Calculated properties

Calculations on Hf5IrZn4 (No. 123) with r2SCAN meta-GGA yield an interband ε2 (0.5 eV) of 50, an interband ε2 (0.75 eV) of 33, an interband ε2 (1 eV) of 28, an interband ε2 (1.25 eV) of 24, an interband ε2 (1.5 eV) of 27 and an interband ε2 (2 eV) of 27.

With r2SCAN meta-GGA, we obtain for CaNi5Ga2 (No. 71) an interband ε2 (3 eV) of 9.4 and an interband ε2 (5 eV) of 5.1.